Task: estimate the r²SCAN+U result for RbPuF$_4$ in Pnma.
Answer: field gradient Vzz (Rb) 3.81 ×10²¹ V/m², field gradient's asymmetry (Rb) 0.80, quadrupole coupling size (Rb) 12.3 MHz and highest NQR line (Rb) 6.77 MHz

Task: estimate the r2SCAN meta-GGA result for HgGa4As4S in R3m.
Answer: field gradient Vzz (S) 5.34 ×10²¹ V/m², field gradient's asymmetry (S) 0.00, quadrupole coupling size (S) 8.95 MHz and highest NQR line (S) 4.48 MHz